Simulation summary

[r²SCAN] hexagonal Nb2Fe3Sn in P63/mmc, No. 194 (remark: metallic, and in good metals electrons carry most of the heat): Pugh's ductility index (B/G) = 2.24, longitudinal elastic wave velocity (v_l) = 5.40 km s⁻¹, transverse sound velocity = 2.86 km s⁻¹, mean sound speed = 3.19 km s⁻¹, Debye characteristic temperature = 384 K, minimum lattice thermal conductivity = 1.0 W/m-K